## Ba$_{2}$Ni$_{3}$P$_{3}$H [P4/mmm]
r²SCAN results
middle plasma frequency divided by the lowest: 16.3

## Bi₃Ti₃KTe [No. 166]
r²SCAN results
middle plasma frequency divided by the lowest: 9.8